formula, system, theory, remark, result
Y2O3 glass, "Lu(Y) defect, mean across sites", HSE, this method missed its lab check; a learned potential made the glass; only 3 of 6 sites gave a value, vertical level above valence band (charge +1 to 0) 2.08 eV; vertical level below conduction band (charge +1 to 0) 3.09 eV
In2O3 glass, "Se(O) defect, mean across sites", HSE, this method missed its lab check; a learned potential made the glass, vertical level above valence band (charge +1 to +2) 0.13 eV; vertical level below conduction band (charge +1 to +2) 1.98 eV; vertical level above valence band (charge 0 to +1) 0.25 eV; vertical level below conduction band (charge 0 to +1) 1.87 eV